Calculated properties

formula  space group  system  theory  remark  result
LiCa2AlSe4  #82  -  PET-MAD-S 1.6 (machine-learned potential)  -  volume per atom 28.7 Å^3/atom
C10H10O5Pb  #2  -  r2SCAN+rVV10  -  K0 18 GPa
Ba2CaO3  #15  shear strain of +2.4% between the [001] and [010] directions  PBEsol  without LO-TO splitting  highest-frequency Γ mode without LO–TO splitting 551 cm^-1
NaFeMo2O8  C2/c  -  r2SCAN+U  -  mean Bader basin volume V_Bader of Na 9.1 Å³; mean Bader basin volume V_Bader of Fe 7.4 Å³; mean Bader basin volume V_Bader of Mo 10.9 Å³; mean Bader basin volume V_Bader of O 17.0 Å³
SnSi5C2Ge4  #156  -  LDA  -  electronic density of states near the Fermi level (within about 0.4 eV) 0.100 states/eV per atom
Ca2AgCuF8  #2  -  HSE06  -  largest magnitude of the magnetisation integrated over one Cu-centred atomic sphere 0.81 μB; largest magnitude of the magnetisation integrated over one Ag-centred atomic sphere 0.63 μB
Bi2Sn3Sb6  #160  -  HSE06  -  electronic density of states near the Fermi level (within about 0.4 eV) 0.301 states/eV per atom
Ba2MnTiSe6  #164  -  r2SCAN+rVV10  has imaginary modes; may be too low, without LO-TO splitting  upper limit of the phonon spectrum 303 cm^-1
Sr3MnSnO7  #107  -  r2SCAN+U  -  hull distance 47 meV atom⁻¹; calculated density 5.75 g cm⁻³; formation energy E_f calculated with spin–orbit coupling (SOC) -2.621 eV atom⁻¹
CsKAsF6  #156  -  r2SCAN  -  lowest ω_opt(Γ) (< 0 if imaginary) 58.83 cm^-1
Ba2AgAu  #38  -  r2SCAN  -  interband ε2 at 0.5 eV 27; interband ε2 at 0.75 eV 23; interband ε2 at 1 eV 20; interband ε2 at 1.25 eV 22; interband ε2 at 1.5 eV 14; interband ε2 at 2 eV 7.3
AgMg2GaTe4  #121  point defect Zn(Ga)  r2SCAN+rVV10 with HSE06 band edges  -  unpaired-electron count n_unp at a net charge of 0 1; unpaired-electron count n_unp at a net charge of -1 0.00
Na2Ni3F8  #12  -  r2SCAN+U  -  enthalpy of formation -2.52 eV atom⁻¹
C4H8Li2O8(010)  #2  top layer a half layer of H, then a half layer of Li, O, a half layer of H and O, from the bulk band edges  HSE06  -  valence band maximum below the vacuum level 6.57 eV
monoclinic BiO2 (111) grown on rhombohedral TlSbTe2 (0001)  -  -  r2SCAN+rVV10  -  ideal work of separation (W_sep) 0.67 J m-2; shortest nearest-neighbour distance across the interface 2.16 angstrom; interface dipole Δ 2.17 eV
Ag2Hg3Se4  #215  -  r2SCAN+rVV10  -  magnetic moment 0.00 μ_B/atom
Y2VBiO8  #119  -  PBEsol  -  enthalpy of formation -2.48 eV atom⁻¹
K2Hf(AsO4)2  #147  -  r2SCAN  -  As 4p orbital occupancy per atom 1.2; arsenic 4p band centre (filled states only, valence band top at zero) -4.19 eV; O 2p orbital occupancy per atom 5.0; oxygen 2p band centre (filled states only, valence band top at zero) -1.80 eV
amorphous Ge20As8Te72  -  -  r2SCAN  a learned potential made the glass  εs 23.891
Ta4MoFe(100)  #123  top layer a half layer of Ta2Mo, then Ta2Fe  r2SCAN  -  half the trace of the surface stress tensor (tensile positive) 2.3 N/m
Mg2Ga2SeS4  #164  point defect F(S), 2d (1/3, 2/3, z) with z = 0.81  r2SCAN+rVV10 with HSE06 band edges  -  (-1/0) thermodynamic transition level above the valence band edge 0.81 eV; (-1/0) thermodynamic transition level below the conduction band edge 0.53 eV
Cu2(OH)3Cl  #11  -  r2SCAN+rVV10  -  calculated smallest direct band-gap energy Eg,dir 1.24 eV
Mg3Ta2O8  Cmce  at 300 K  r2SCAN  -  frequency at which the normalised accumulated lattice thermal conductivity reaches 50% 58 cm^-1; frequency at which the normalised accumulated lattice thermal conductivity reaches 90% 141 cm^-1
La3ZnO(101)  #74  -  r2SCAN  on the La side of (101), with the saddle 0.09 eV below the gas  dissociative adsorption barrier of gas-phase NH3 (r2SCAN) 0.00 eV